Compound	Space group	Theory	Result
Na3LiU2S6	C2/m	r²SCAN	N_6d(E_F) of U in states/(eV·U atom) 0.056; N_5f(E_F) of U in states/(eV·U atom) 0.87; N_3p(E_F) of S in states/(eV·S atom) 0.038
La2VIr4Si3	P-4m2	r²SCAN	N_5d(E_F) of La in states/(eV·La atom) 0.49; N_4f(E_F) of La in states/(eV·La atom) 0.078; N_3d(E_F) of V in states/(eV·V atom) 0.89; N_5d(E_F) of Ir in states/(eV·Ir atom) 0.26; N_3p(E_F) of Si in states/(eV·Si atom) 0.27
ZrPS	Immm	r²SCAN	N_4d(E_F) of Zr in states/(eV·Zr atom) 0.29; N_3p(E_F) of P in states/(eV·P atom) 0.14; N_3p(E_F) of S in states/(eV·S atom) 0.062
Pd8AgZn2 intermetallic	C2/m, No. 12	r²SCAN	N_4d(E_F) of Pd in states/(eV·Pd atom) 0.70; N_4d(E_F) of Ag in states/(eV·Ag atom) 0.089; N_3d(E_F) of Zn in states/(eV·Zn atom) 0.006
Sc2Pt4InAl intermetallic	P-3m1, No. 164	r²SCAN	N_3d(E_F) of Sc in states/(eV·Sc atom) 0.73; N_5d(E_F) of Pt in states/(eV·Pt atom) 0.22; N_5s(E_F) of In in states/(eV·In atom) 0.042; N_5p(E_F) of In in states/(eV·In atom) 0.81; N_3p(E_F) of Al in states/(eV·Al atom) 0.77
Ca2PtGe (calcium platinum germanide)	P21/m, No. 11	r²SCAN	N_3d(E_F) of Ca in states/(eV·Ca atom) 0.17; N_5d(E_F) of Pt in states/(eV·Pt atom) 0.18; N_4s(E_F) of Ge in states/(eV·Ge atom) 0.008; N_4p(E_F) of Ge in states/(eV·Ge atom) 0.47
La4NiIn intermetallic	C2/c, No. 15	r²SCAN	N_5d(E_F) of La in states/(eV·La atom) 0.78; N_4f(E_F) of La in states/(eV·La atom) 0.085; N_3d(E_F) of Ni in states/(eV·Ni atom) 0.29; N_5s(E_F) of In in states/(eV·In atom) 0.031; N_5p(E_F) of In in states/(eV·In atom) 0.46
LaNiIn3 intermetallic	Pnma, No. 62	r²SCAN	N_5d(E_F) of La in states/(eV·La atom) 0.69; N_4f(E_F) of La in states/(eV·La atom) 0.086; N_3d(E_F) of Ni in states/(eV·Ni atom) 0.48; N_5s(E_F) of In in states/(eV·In atom) 0.037; N_5p(E_F) of In in states/(eV·In atom) 0.26
MnCuAuZn	F-43m	r²SCAN	N_3d(E_F) of Mn in states/(eV·Mn atom) 0.48; N_3d(E_F) of Cu in states/(eV·Cu atom) 0.088; N_5d(E_F) of Au in states/(eV·Au atom) 0.068; N_3d(E_F) of Zn in states/(eV·Zn atom) 0.007
Ti3Se4	C2/m	r²SCAN	N_3d(E_F) of Ti in states/(eV·Ti atom) 0.82; N_4p(E_F) of Se in states/(eV·Se atom) 0.068
Cr2TiSe6 (chromium titanium selenide)	C2/m, No. 12	r2SCAN+rVV10	N_3d(E_F) of Cr in states/(eV·Cr atom) 0.51; N_3d(E_F) of Ti in states/(eV·Ti atom) 0.23; N_4p(E_F) of Se in states/(eV·Se atom) 0.42
GaEu2O3F	P4/nmm, No. 129	r²SCAN	N_5d(E_F) of Eu in states/(eV·Eu atom) 0.006; N_4f(E_F) of Eu in states/(eV·Eu atom) 0.75; N_4s(E_F) of Ga in states/(eV·Ga atom) 0.005; N_4p(E_F) of Ga in states/(eV·Ga atom) 0.001; N_2p(E_F) of O in states/(eV·O atom) 0.007; N_2p(E_F) of F in states/(eV·F atom) 0.003
Mg3Ag2Ga2	Immm	r²SCAN	N_4d(E_F) of Ag in states/(eV·Ag atom) 0.036; N_4s(E_F) of Ga in states/(eV·Ga atom) 0.063; N_4p(E_F) of Ga in states/(eV·Ga atom) 0.45
LiLa2Ni4Si3 (lithium lanthanum nickel silicide)	P-4m2, No. 115	r²SCAN	N_5d(E_F) of La in states/(eV·La atom) 0.79; N_4f(E_F) of La in states/(eV·La atom) 0.10; N_3d(E_F) of Ni in states/(eV·Ni atom) 0.65; N_3p(E_F) of Si in states/(eV·Si atom) 0.58
Fe4Zr3Ge2Si2	Immm, No. 71	r²SCAN	N_4d(E_F) of Zr in states/(eV·Zr atom) 0.53; N_3d(E_F) of Fe in states/(eV·Fe atom) 0.79; N_4s(E_F) of Ge in states/(eV·Ge atom) 0.008; N_4p(E_F) of Ge in states/(eV·Ge atom) 0.12; N_3p(E_F) of Si in states/(eV·Si atom) 0.13
Pd6PtCu5	Cmmm	r²SCAN	N_4d(E_F) of Pd in states/(eV·Pd atom) 0.80; N_5d(E_F) of Pt in states/(eV·Pt atom) 1.33; N_3d(E_F) of Cu in states/(eV·Cu atom) 0.26
ScFePd4Ga2 intermetallic	P4/mmm, No. 123	r²SCAN	N_3d(E_F) of Sc in states/(eV·Sc atom) 0.51; N_3d(E_F) of Fe in states/(eV·Fe atom) 1.15; N_4d(E_F) of Pd in states/(eV·Pd atom) 0.28; N_4s(E_F) of Ga in states/(eV·Ga atom) 0.046; N_4p(E_F) of Ga in states/(eV·Ga atom) 0.45
Zr3HfC3N	R3m, No. 160	r²SCAN	N_5d(E_F) of Hf in states/(eV·Hf atom) 0.15; N_4d(E_F) of Zr in states/(eV·Zr atom) 0.20; N_2p(E_F) of C in states/(eV·C atom) 0.10; N_2p(E_F) of N in states/(eV·N atom) 0.071
Ti2GeN	P63/mmc	r²SCAN	N_3d(E_F) of Ti in states/(eV·Ti atom) 0.81; N_4s(E_F) of Ge in states/(eV·Ge atom) 0.031; N_4p(E_F) of Ge in states/(eV·Ge atom) 0.21; N_2p(E_F) of N in states/(eV·N atom) 0.063
Sc2MgInC (scandium magnesium indium carbide)	P4/mmm, No. 123	r²SCAN	N_3d(E_F) of Sc in states/(eV·Sc atom) 0.61; N_5s(E_F) of In in states/(eV·In atom) 0.019; N_5p(E_F) of In in states/(eV·In atom) 0.84; N_2p(E_F) of C in states/(eV·C atom) 0.28
Mg2GaAl9 intermetallic	P4/mmm, No. 123	r²SCAN	N_4s(E_F) of Ga in states/(eV·Ga atom) 0.13; N_4p(E_F) of Ga in states/(eV·Ga atom) 0.25; N_3p(E_F) of Al in states/(eV·Al atom) 0.28
Sc2Fe2Ge2C	C2/m	r²SCAN	N_3d(E_F) of Sc in states/(eV·Sc atom) 0.42; N_3d(E_F) of Fe in states/(eV·Fe atom) 0.44; N_4s(E_F) of Ge in states/(eV·Ge atom) 0.012; N_4p(E_F) of Ge in states/(eV·Ge atom) 0.23; N_2p(E_F) of C in states/(eV·C atom) 0.12
Sc2Ti2N3 (scandium titanium nitride)	C2/m, No. 12	r²SCAN	N_3d(E_F) of Sc in states/(eV·Sc atom) 0.37; N_3d(E_F) of Ti in states/(eV·Ti atom) 0.84; N_2p(E_F) of N in states/(eV·N atom) 0.049
GdCI	C2/m	r2SCAN+rVV10	N_5d(E_F) of Gd in states/(eV·Gd atom) 0.34; N_4f(E_F) of Gd in states/(eV·Gd atom) 0.048; N_2p(E_F) of C in states/(eV·C atom) 0.19; N_5p(E_F) of I in states/(eV·I atom) 0.040
Co3Pt intermetallic	Pmm2, No. 25	r²SCAN	N_3d(E_F) of Co in states/(eV·Co atom) 0.67; N_5d(E_F) of Pt in states/(eV·Pt atom) 0.28
TmNi4B	P6/mmm	r²SCAN	N_5d(E_F) of Tm in states/(eV·Tm atom) 0.27; N_3d(E_F) of Ni in states/(eV·Ni atom) 0.35; N_2p(E_F) of B in states/(eV·B atom) 0.23
MgPtCuAl intermetallic	F-43m, No. 216	r²SCAN	N_5d(E_F) of Pt in states/(eV·Pt atom) 0.21; N_3d(E_F) of Cu in states/(eV·Cu atom) 0.083; N_3p(E_F) of Al in states/(eV·Al atom) 0.44
Zr2Rh3Sn2 intermetallic	R3m, No. 160	r²SCAN	N_4d(E_F) of Zr in states/(eV·Zr atom) 0.49; N_4d(E_F) of Rh in states/(eV·Rh atom) 0.56; N_5s(E_F) of Sn in states/(eV·Sn atom) 0.017; N_5p(E_F) of Sn in states/(eV·Sn atom) 0.36
PdSnTe3	P21/m	r2SCAN+rVV10	N_4d(E_F) of Pd in states/(eV·Pd atom) 0.28; N_5s(E_F) of Sn in states/(eV·Sn atom) 0.095; N_5p(E_F) of Sn in states/(eV·Sn atom) 0.18; N_5s(E_F) of Te in states/(eV·Te atom) 0.023; N_5p(E_F) of Te in states/(eV·Te atom) 0.37
Sc3Bi2	P4/m	r2SCAN+rVV10	N_3d(E_F) of Sc in states/(eV·Sc atom) 1.06; N_6s(E_F) of Bi in states/(eV·Bi atom) 0.005; N_6p(E_F) of Bi in states/(eV·Bi atom) 0.077
Sc8NiGa3 intermetallic	P63mc, No. 186	r²SCAN	N_3d(E_F) of Sc in states/(eV·Sc atom) 0.55; N_3d(E_F) of Ni in states/(eV·Ni atom) 0.22; N_4s(E_F) of Ga in states/(eV·Ga atom) 0.004; N_4p(E_F) of Ga in states/(eV·Ga atom) 0.14
Ca4RuSn intermetallic	C2/c, No. 15	r²SCAN	N_3d(E_F) of Ca in states/(eV·Ca atom) 0.33; N_4d(E_F) of Ru in states/(eV·Ru atom) 0.49; N_5s(E_F) of Sn in states/(eV·Sn atom) 0.022; N_5p(E_F) of Sn in states/(eV·Sn atom) 0.37